Computed values

Ta<sub>4</sub>W<sub>3</sub> in Fmmm; GGA-PBEsol (remark: doubtful: it relaxed to a cell whose proportions differ from the given one's by over 8%); unit-cell volume: 466.2 Å³; number of formula units Z: 4
WNb<sub>3</sub>O<sub>8</sub> in Pmmm; MACE-MPA-0 (machine-learned potential); unit-cell volume: 148.1 Å³; number of formula units Z: 1; volume per atom: 12.34 Å³
Sr<sub>2</sub>Hg<sub>4</sub>CdAl in R-3m; PET-OMAD-S (machine-learned potential); unit-cell volume (hexagonal axes, Z = 3): 585.1 Å³
Fe<sub>2</sub>Co<sub>3</sub>Ga in P-3m1; r²SCAN; unit-cell volume (Z = 1): 68.46 Å³; volume per atom: 11.41 Å³
Pd2AgGa in P4/mmm; PET-OMat-S (machine-learned potential); unit-cell volume: 62.79 Å³; number of formula units Z: 1
YScInN3 in I4mm; PET-MAD-S 1.6 (machine-learned potential); unit-cell volume: 155.5 Å³; number of formula units Z: 2
KCuCoSe<sub>2</sub> in Cccm; r²SCAN; unit-cell volume: 439.2 Å³; number of atoms in the cell: 20; volume per atom: 21.96 Å³
Mg<sub>4</sub>LaSi<sub>3</sub> in P4/mmm; HISS; unit-cell volume (8 atoms): 169.7 Å³; volume per atom: 21.21 Å³